First-principles data

When Ca2RhAg3 [R-3m] is calculated with PET-OMAD, the MLIP-predicted thermal pressure coefficient αK_T at room temperature is 3.64 MPa/K. We ran PET-OMAD on AlRuReO6 [P42nm] and found that its MLIP-predicted thermal pressure coefficient αK_T at room temperature is 3.56 MPa/K.